CaCm(PO4)2 (space group P-1) | DFT-r2SCAN | resistivity times mean free path along worst axis 106 ×10⁻¹⁶ Ω m² | spin polarisation of current 100 %
Ag2HgSnSe3S (space group Cm), S vacancy, in the growth that favours it most | r²SCAN+rVV10 with HSE06 band edges (remark: further charges may be stable) | formation energy with Fermi level at valence band top (charge +2) 1.02 eV | formation energy with Fermi level at valence band top (charge 0) 1.32 eV
tetragonal YbMn2Si2 (space group I4/mmm) | DFT-r2SCAN | interband ε2 (3 eV) 14 | interband ε2 (5 eV) 9.0
Ba3MgAg2 (space group P4/mmm) | DFT-PBEsol | density of states within about 0.2 eV of the Fermi level 0.993 states/eV per atom | shear modulus (Hill average) 13.27 GPa | Young's modulus (Hill average) 33.54 GPa | elastic constant C11 40.18 GPa | elastic constant C12 14.82 GPa | elastic constant C13 16.99 GPa